| Compound | Space group | Case | Method | Remark | Result |
|---|---|---|---|---|---|
| m-zirconium dioxide | - | Ge on the Zr site next to Ga on the Zr site | HSE06 hybrid DFT | the host may rearrange around Ga_Zr–Ge_Zr(+2); a level of Ga_Zr–Ge_Zr may be missing; another spin is within 0.1 eV | defect magnetic moment μ in the q = +2 state 3 Bohr magnetons |
| hexagonal gallium(III) nitride | - | Sn on the Ga site next to C on the N site | HSE06 hybrid DFT | - | defect magnetic moment μ in the q = +1 state 1 Bohr magnetons; defect magnetic moment μ in the q = 0 state 0 Bohr magnetons |
| HfO2 | Pca21 | Sr on Hf's site | HSE06 hybrid DFT | - | defect magnetic moment μ in the q = 0 state 0 Bohr magnetons; defect magnetic moment μ in the q = -2 state 0 Bohr magnetons |
| β-Ga2O3 | C2/m | Be on Ga's site next to N on O's site | HSE06 hybrid DFT | Be_Ga–N_O(+1) is lower with its parts further apart | defect magnetic moment μ in the q = +1 state 1 Bohr magnetons |